DFT results

r2SCAN run on La11Ni4Zn9 (Cmmm) finished: DOS at E_F = 0.73 per eV per atom
r2SCAN run on rhombohedral CoNi₃Se₆ (R3) finished: DOS at E_F = 0.50 per eV per atom
r2SCAN run on cubic Sn₁₂Ag₄Ca (Im3̄) finished: DOS at E_F = 0.42 per eV per atom
r2SCAN run on orthorhombic Ni₂NbTaB₂ (Amm2) finished: DOS at E_F = 0.37 per eV per atom
r2SCAN run on La2MnRh4Sb3 (P-4m2) finished: DOS at E_F = 0.49 per eV per atom
r2SCAN run on MoFe3 (Fm-3m) finished: DOS at E_F = 0.59 per eV per atom
r2SCAN run on Sc2NiRu5B2 (P4/mbm) finished: DOS at E_F = 0.82 per eV per atom
r2SCAN run on tetragonal AuCu₂Sc₃ (P4/mmm) finished: DOS at E_F = 0.62 per eV per atom